Q: What does HSE06 give for Cs2PtPa3O12 [R-3m]?
A: The computed band gap is 0.75 eV.